| Formula | Symmetry | System | Method | Result |
|---|---|---|---|---|
| AsNb$_7$NiO$_{32}$V$_7$ | P1 | - | r2SCAN+U | average volume per atom 10.6 Å^3/atom |
| MgSn$_3$Sr$_2$Zn$_4$(100) surface | P$\bar{4}$m2 | SrMgZn$_2$Sn termination above SrZn$_2$Sn$_2$ and, on the other side, SrZn$_2$Sn$_2$ termination above SrMgZn$_2$Sn | DFT-r2SCAN | mean specific surface energy 0.78 J/m²; average tensile surface stress (τ$_{11}$ + τ$_{22}$)/2 1.1 N/m |